Computed values

r²SCAN run on tetragonal Ga₂SnBi₂ [I4/mmm], (116) facet (remark: on (116), next to Ga) finished: dissociation barrier of adsorbed H₂O (r2SCAN) = 0.82 eV, r2SCAN E_act for surface dissociation of H₂O (gas-phase initial state) = 0.67 eV, r²SCAN co-adsorption energy of adjacent H₂O fragments = 0.02 eV, r2SCAN transition-state energy for H₂O dissociation = 0.67 eV